Simulation summary

With r2SCAN, we obtain for CrCdSTe (P3m1, no. 156) (remark: another spin order may be lower) a magnetic moment of 3.85 μB per formula unit.

Calculations on K4CdP2 (R-3m, no. 166) with r2SCAN yield a magnetic moment of 0.00 μB per formula unit.

Calculations on K2Co3O4 (C2/c) with PBE+U yield a magnetic moment of 0.00 μB per formula unit.

Calculations on Mg4Ta6Mo6Ge2C9 (C2/m, no. 12) with r²SCAN-L yield a magnetic moment of 0.00 μB per formula unit.